compound; symmetry; system; theory; remark; compression modulus [GPa]
Al5Pt2Rh3; P4/mmm; -; MACE-MPA-0 (machine-learned potential); doubtful: the cell is unstable against strain in DFT; 189
Mo3Nb2; R-3m; -; PET-OMat-S (machine-learned potential); -; 221
Ir3Sc2Si4Zn; P-4m2; -; r²SCAN; -; 170
CoFeHo; Imma; -; r²SCAN; -; 111
CaGe3Ni; I4mm; -; r²SCAN; -; 88
Al2PtRu; P4/mmm; -; HSE06; -; 224
Ag4BiP10; R3m; -; r²SCAN; -; 60
Cu2Pt2Zr; C2/m; -; r²SCAN; -; 190
C7H8AuBrN2; P-1; -; r2SCAN+rVV10; -; 12
AuBa2InO4; P4/mmm; -; r²SCAN; -; 94
CdGeK2; Cmcm; cell parameters taken from K2CdSn; r²SCAN; -; 9
HfZr5C6; C2/m; -; r²SCAN; -; 233